Calculated properties

| Formula | Space group | Theory | Result |
|---|---|---|---|
| NaDySeS | No. 160 | r2SCAN | mean atomic volume 24.0 Å3/atom |
| MnAlCm3S7 | No. 173 | r2SCAN | Vzz at the Mn nucleus -0.28 ×10²¹ V/m²; manganese electric field gradient (EFG) asymmetry parameter 0.02; unsigned quadrupole coupling constant (QCC) of Mn 2.27 MHz; highest nuclear quadrupole resonance frequency of manganese 0.682 MHz; Vzz at the Al nucleus -0.24 ×10²¹ V/m²; aluminum electric field gradient (EFG) asymmetry parameter 0.04 |